{"formula": "Ge5As2Te8", "sg": "P-3m1, trigonal", "xc": "r²SCAN+D4", "interlayer sliding barrier [meV Å⁻²]": 2.29}
{"formula": "aluminium monosulfide (AlS)", "sg": "R3m, rhombohedral", "xc": "rev-vdW-DF2", "interlayer sliding barrier [meV Å⁻²]": 1.14, "barrier height for layer gliding (at the higher-barrier gap where there are two) [meV Å⁻²]": 1.14}
{"formula": "CrTi3S8", "sg": "R-3m", "xc": "r²SCAN+rVV10", "interlayer sliding barrier [meV Å⁻²]": 3.17, "barrier height for layer gliding (at the higher-barrier gap where there are two) [meV Å⁻²]": 3.17}
{"formula": "3R-NbSe2", "sg": "R3m", "xc": "r²SCAN+rVV10", "interlayer sliding barrier [meV Å⁻²]": 1.61, "barrier height for layer gliding (at the higher-barrier gap where there are two) [meV Å⁻²]": 1.61}